Simulation summary

Q: What does DFT-PBE give for Hf₂SiO₆ in No. 2 (ISPIN = 1)?
A: The formation energy from the elements is -3.1 eV atom⁻¹.

Task: estimate the DFT (r2SCAN) result for NaAlSi in F-43m (remark: doubtful: it includes the strain energy of another functional's geometry).
Answer: formation energy from the elements 0.0 eV atom⁻¹